Calculated properties

HSE06 predicts that CrVO4-type indium orthophosphate has a magnetic moment of 0.00 μB per formula unit.

r2SCAN+rVV10 predicts that Mn3CoSi (space group Cmcm) (remark: the magnetic order is undecided) has a magnetic moment of 1.89 μB per formula unit.

r²SCAN predicts that BaCr3O7 (space group Pmmn) (remark: another spin order may be lower) has a magnetic moment of 6.00 μB per formula unit.

PBE predicts that Tm4Ag9In3 (space group Pm-3m) (remark: 4f moments left out) has a magnetic moment of 0.00 μB per formula unit.